Computed values

- Ta3Co (Pm-3n): DFT-r2SCAN interband ε2 (0.5 eV) 84, interband ε2 (0.75 eV) 74, interband ε2 (1 eV) 66, interband ε2 (1.25 eV) 61, interband ε2 (1.5 eV) 52, interband ε2 (2 eV) 41